With r²SCAN+U, we obtain for K3Mn4F12 (space group P4/mmm) a largest atomic moment of 4.04 μB, a magnetisation of 0.80 T, a size of the spin polarisation at Fermi level of 100 % and a lead of parallel spins over the best other order of 11 meV per magnetic atom. Calculations on CaZnPCl (space group P6_3mc) with r²SCAN, of the electrons alone, at long wavelengths yield a birefringence of 0.405 and a refractive index of 2.411. Calculations on TiSnC2 (space group P-4m2) with DFT-PBEsol yield a computed band gap of 0.6 eV. With DFT-r2SCAN, we obtain for RaPa2O6 (space group P-3m1) a density of 9.46 g/cm³ and a cohesive energy of 7.17 eV/atom. With DFT-r2SCAN, we obtain for Li2ZnF4 (space group Fd-3m) a density of 3.65 g/cm³, an energy above competing phases of 24 meV/atom and a cohesive energy of 4.06 eV/atom. In the lab, Si (diamond structure, Fd-3m) shows a linear thermal expansion coefficient of 2.6 10⁻⁶/K (298 K). With DFT-PBE, we obtain for 2H-Si (remark: doubtful) a mean linear thermal expansion coefficient at 300 K of 2.533 10⁻⁶/K. With an optimally tuned hybrid with spin-orbit coupling, we obtain for Ba2InTaO6 (space group Fm-3m) a computed band gap of 6.5 eV. Calculations on CsAuO (space group Cmcm) with DFT-r2SCAN yield an electronic permittivity by r2SCAN of 3.77. Calculations on Tl2ScInCl6 (space group Fm-3m) with DFT-HSE06 yield a computed band gap of 2.8 eV. In the lab, PuP (Fm-3m) shows a density of 9.974 g/cm³ (X-ray). With DFT-r2SCAN, we obtain for rock salt PuP a density of 9.74 g/cm³, an energy above competing phases of -183 meV/atom and a cohesive energy of 4.80 eV/atom. Calculations on MoVC2 (space group P-3m1) with DFT-r2SCAN yield a phonon-limited resistivity at 300 K of 46 μΩ cm. Calculations on Sc2MnRh5B2 (space group P4/mbm) with r²SCAN, with faces that a learned potential relaxed and DFT didn't yield a formation energy of a 5 nm particle, from slabs that a learned potential relaxed and DFT didn't of -0.596 eV per atom. With DFT-r2SCAN, we obtain for ScAlN2 (space group P4/nmm) (under biaxial strain of +0.8% in the (001) plane) an energy relative to the unstrained cell of 1.494 meV/atom and a mean in-plane stress, positive in tension of 3.197 GPa. Calculations on CaSiF6 (space group R3) with DFT-r2SCAN yield a volume of 13 Å³/atom. With PBEsol with the coupling to phonons, we obtain for Y3CdO (space group Pm-3m) a Sommerfeld coefficient γ of 6.20 mJ/(mol K²). With DFT-PBE, we obtain for BeB2O4 (space group Pc) a density of 3.11 g/cm³ and a cohesive energy of 6.56 eV/atom.